DFT results

compound  symmetry  system  functional  remark  HSE06 defect acceptor level above the VBM [eV]  deepest defect energy level above the VBM or below the CBM, whichever is closer (DFT-HSE06) [eV]
orthorhombic Cu2GeS3  Imm2  Cu vacancy (V_Cu)  a hydrogen-like model (on r²SCAN's band mass)  a hydrogen-like estimate  0.04  0.04
rhombohedral Bi3SbTe6  R-3m  F interstitial (F_i)  the study of a defect in HSE06 (with r²SCAN+rVV10's lattice and size correction)  -  0.13  0.13